Simulation summary

compound  space group  system  measured  functional  result
PtLaSr2O6  Fm-3m, No. 225  -  -  r2SCAN  sizes of spin moments (with spin-orbit coupling, Pt) 0.08 μB; net spin moment (with spin-orbit coupling) 0.21 μB per formula unit
Re2Hg5O10  P21/c, No. 14  -  -  r2SCAN+rVV10  mean Bader basin volume (Hg) 23.5 Å³; mean Bader basin volume (Re) 11.2 Å³; mean Bader basin volume (O) 15.0 Å³
alpha-MgSO4  -  pressure: 7.5 GPa  -  r2SCAN  longest distance from S to its first shell of neighbours 1.488 Å; change in volume -7.945 %
Ag2FeSbO6  P21/c  -  -  r2SCAN+U  net moment 0.00 μB/atom
Pt6La2Si  P-3m1, No. 164  -  -  r2SCAN  bulk modulus 158 GPa
CsTaP2O8  P-3, No. 147  -  -  r2SCAN+rVV10  shear modulus 26 GPa; Young's modulus 58 GPa
In3C  P21/m, No. 11  -  -  r2SCAN  volume 22.4 Å³/atom
NiSeS  R-3m, No. 166  isolated sheet, 1-layer-thick film  -  r2SCAN+D3(BJ)  cleavage energy 0.55 J/m2
AlSr3As3  Pnma, No. 62  -  -  r2SCAN+rVV10  field gradient Vzz (Al) -1.02 ×10²¹ V/m²; field gradient's asymmetry (Al) 0.45; quadrupole coupling size (Al) 3.62 MHz; highest NQR line (Al) 1.05 MHz
Sc2Se3  Immm  +0.5% uniaxial strain along [010]  unstrained Sc2Se3 (Fddd): band gap = 2.13 eV  HSE06  calculated smallest direct gap 2.215 eV
marcasite-type OsTe2  -  (010) surface plane, 9.6 Å slab  -  N12  work function 4.39 eV
Cd4LiF10  C2/m, No. 12  -  -  r2SCAN  magnetisation 0.063 T